r²SCAN predicts that LiMg2 (I4/mmm, No. 139) has a volume of the unit cell of 124.5 Å³ and a number of formula units Z of 2. GGA-PBEsol gives SiN2O7 (P63/m, No. 176) a cell volume of 194.7 Å³, a number of formula units Z of 2 and a volume per atom of 9.734 Å³. r²SCAN gives HfNbWC3 (P3m1, No. 156) a unit cell volume of 67.68 Å³, a number of atoms in the cell of 6 and a volume per atom of 11.28 Å³. SevenNet-l3i5 (machine-learned potential) predicts that TaIrRhCo (P-1) has a volume of the conventional unit cell (4 atoms) of 56.90 Å³. r²SCAN predicts that Ba2PbTeO6 (C2/m, No. 12) has a unit-cell volume of 324.4 Å³, a number of formula units Z of 2 and a volume per atom of 16.22 Å³. LDA predicts that InBiTe2 (R-3m) has a unit cell volume (hexagonal axes, Z = 3) of 371.0 Å³. r²SCAN gives Au2HfAl (Fm-3m) a cell volume (Z = 4) of 284.0 Å³. HSE06+D3(BJ) gives SnZr2S2Se4 (C2, No. 5) a unit cell volume of 425.0 Å³ and a number of atoms in the cell of 18. MACE-MPA-0 (machine-learned potential) predicts that PtAs2 (platinum diarsenide) (P-3m1, No. 164) (remark: doubtful: it relaxed to a cell whose proportions differ from the given one's by over 8%) has a unit cell volume of 58.59 Å³ and a number of formula units Z of 1. CHGNet 0.3.0 (machine-learned potential) gives O3-NaScO2 a volume of the unit cell (hexagonal axes) of 143.3 Å³ and a number of atoms in the cell of 12. GGA-PBEsol predicts that NaSb2 (Fd-3m, No. 227) has a unit-cell volume (24 atoms) of 714.5 Å³ and a volume per atom of 29.77 Å³. BEEF-vdW gives GaBNP (Pmc21, No. 26) a volume of the conventional unit cell of 96.71 Å³ and a number of formula units Z of 2. r²SCAN predicts that SrZr2O5 (P-3, No. 147) has a volume of the unit cell (40 atoms) of 550.0 Å³. GGA-PBEsol predicts that Sr2BN2H (R-3m) has a volume of the conventional unit cell (hexagonal axes, 18 atoms) of 326.1 Å³. LDA gives SrZrO3 (P4mm) a unit cell volume (Z = 1) of 69.15 Å³ and a volume per atom of 13.83 Å³. PET-OMat-S (machine-learned potential) predicts that cuprite red copper oxide has a volume of the unit cell (Z = 2) of 78.55 Å³. GGA-PBEsol predicts that Ti2FeIr2PdZnGa (I212121) has a volume of the conventional unit cell (Z = 4) of 435.6 Å³. r2SCAN+U+rVV10 gives CuFeO(OH)F2 (P1, No. 1) a volume of the conventional unit cell (Z = 1) of 66.15 Å³ and a volume per atom of 9.450 Å³. r2SCAN+rVV10 gives ZnSe (Fm-3m) a cell volume V of 148.2 Å³ and a number of formula units Z of 4. GGA-PBEsol gives Pb2MgSnS4 (R-3m, No. 166) a cell volume (hexagonal axes, 24 atoms) of 556.1 Å³. GGA-PBEsol predicts that BaGaSb (P3m1, No. 156) has a conventional cell volume (Z = 1) of 92.93 Å³. r2SCAN+rVV10 predicts that Hg2Sn3S8 (C2/m) has a conventional cell volume of 600.9 Å³, a number of atoms in the cell of 26 and a volume per atom of 23.11 Å³. SCAN+rVV10 predicts that MgPb2S3 (Immm) has a unit cell volume (Z = 2) of 280.2 Å³ and a volume per atom of 23.35 Å³. r2SCAN+rVV10 predicts that YPtTiTe5 (C2/m, No. 12) has a cell volume V of 2694 Å³ and a number of atoms in the cell of 96.